| crystal | symmetry | theory | result |
|---|---|---|---|
| tetragonal TiZrPb₂O₆ | P4mm, #99 | PBEsol | unit cell volume 135.4 Å³; number of atoms in the cell 10 |
| SrPd2InSi | P4/nmm | r2SCAN | unit cell volume 206.3 Å³; number of atoms in the cell 10 |
| tetragonal AlGaP₂ | P4̄m2, #115 | PBE | unit cell volume 83.49 Å³; number of formula units Z 1; volume per atom 20.87 Å³ |
| orthorhombic IrAlSr₂S₅ | Cmcm, #63 | r2SCAN | unit cell volume (36 atoms) 779.4 Å³ |